K2Ag2PbF6 (C2/m, no. 12) was studied in r2SCAN, where its calculated least direct gap with spin-orbit coupling equals 3.21 eV. Within r2SCAN, Ta3Al2C (P4132, no. 213) (T/K = 300) is found to have a cubic forces at classical thermal displacements percent of harmonic of 11, a four phonon percent of heat carrying phonons scattering of 2 and a tunnelling percent of conductivity of 1. Li2GaBO4 (I-4) was studied in PBEsol, where its static permittivity equals 7.6. cubic double perovskite Sr2AlNbO6 was studied in r²SCAN0 (remark: without LO-TO splitting), where its top optical phonon equals 885 cm-1.